Computed values

r²SCAN run on PdGaF6 [P-1], absolute temperature 300 K finished: cubic forces at classical thermal displacements percent of harmonic = 19, four phonon percent of heat carrying phonons scattering = 8, tunnelling percent of conductivity = 4
r²SCAN run on CsRbTlF3 [P21/m] finished: distance to the next valence band = 0.54 eV
r²SCAN run on Sc6AlAs2 [P-62m] finished: energy of formation = -0.8 eV per atom
r²SCAN+rVV10 run on MgZnSe2 [Cm], (30-1) surface, ending in MgZnSe2 over MgZnSe2, from the bulk band edges finished: surface ionization energy = 6.3 eV
PBEsol run on La2NiO4 [I4/mmm], +3% uniaxial strain along [001] (remark: not the ground state) finished: net moment = 0.1 μB per atom
HSE06 run on AgCuHgGeTe4 [I-4] finished: computed least direct gap = 0.21 eV
r²SCAN run on Rb2K2F5 [Cmce] finished: nearest neighbours (K–F) = 2.64 Å, nearest neighbours (F–F) = 2.69 Å, nearest neighbours (Rb–F) = 2.70 Å
HSE06+D3(BJ) run on As2OSeS [P1], -2.4% biaxial strain in the (010) plane, other dimensions held finished: lowest optical phonon at the zone centre (negative if imaginary) = 55.16 cm⁻¹
N12-SX run on PdNiTe4 [P2/m] finished: density of states within about 0.2 eV of the Fermi level = 0.363 states/eV per atom
r²SCAN run on K2LiScBr6 [P4/mcc] (remark: doubtful) finished: hole mass (harmonic mean over directions) = 5.612 m_e
r²SCAN run on AgPtF6 [P-1] finished: electrons per atom (filled shells, Ag 4d) = 9.4, band centre from the valence band top (filled shells, Ag 4d) = -2.33 eV, electrons per atom (filled shells, Pt 5d) = 7.3, band centre from the valence band top (filled shells, Pt 5d) = -3.67 eV, electrons per atom (filled shells, F 2p) = 5.5, band centre from the valence band top (filled shells, F 2p) = -3.84 eV
r²SCAN run on Sc9Zr4Al11 [Cmmm] finished: states at the Fermi level per eV per atom of its element (Sc 3d) = 0.73, states at the Fermi level per eV per atom of its element (Zr 4d) = 0.99, states at the Fermi level per eV per atom of its element (Al 3p) = 0.20
PET-OMat-S (machine-learned potential) run on Pb2SeTe [P4/nmm] finished: energy of formation = -0.5 eV per atom
r²SCAN run on AlHfTaO6 [P42nm] finished: mean electron mass = 1.08 electron masses
r²SCAN run on Ti12Mo4N15 [P-3m1] finished: density = 6.38 g/cm³, energy above competing phases = 64 meV/atom, cohesive energy = 6.40 eV/atom, states at Fermi level = 0.46 per eV per atom
vdW-DF run on Y2OsPt3Si4 [P-4m2], +2.4% equibiaxial strain in (001), other strain components zero finished: density of states within about 0.2 eV of the Fermi level = 0.319 states/eV per atom
HSE06+D3(BJ) run on C12H12N2Te2 [P-1] (remark: doubtful) finished: hole mass (harmonic mean over directions) = 1.277 m_e
r²SCAN+rVV10 shifted to the HSE06 gap run on CaAcBiTe [R3m] finished: refractive index at 589 nm (across c) = 3.56, refractive index at 589 nm (along c) = 3.55
LDA run on ZrPtSSe3 [P3m1], (0001) biaxial strain, ε = +1.5% (remark: doubtful: the gap is so narrow that the bands may be crossed or inverted) finished: computed band gap = 0.0 eV
r²SCAN with HSE06 band edges run on Sr2ZnPdO5 [Cmc21], Co_Zn defect, equilibrated with the crystal's decomposition phases (remark: further charges may be stable) finished: formation energy with Fermi level at valence band top (charge +1) = -0.80 eV
r²SCAN run on MgVTeO6 [P-31c] finished: mean Bader charge (Mg) = 1.79 e, mean Bader charge (V) = 2.20 e, mean Bader charge (Te) = 3.42 e, mean Bader charge (O) = -1.24 e
r²SCAN run on InTaO4 [Cmmm] finished: lowest optical phonon at the zone centre (negative if imaginary) = 10.00 cm⁻¹
PBE0 run on monoclinic HfO2, (Y_Hf + V_O) complex (remark: at or just beyond a band edge in HSE06) finished: transition level above valence band (-2/-3) = 6.21 eV, transition level below conduction band (-2/-3) = 0.24 eV
r²SCAN run on TmFe2O4 (10-14) [R-3m], O-terminated, with FeO beneath finished: outer atoms move out from slab middle (O) = -0.33 Å